Calculated properties

PBEsol+DMFT predicts that MoSi2Ti (space group Pmm2) has a Sommerfeld coefficient γ of 4.636 mJ/(mol K²).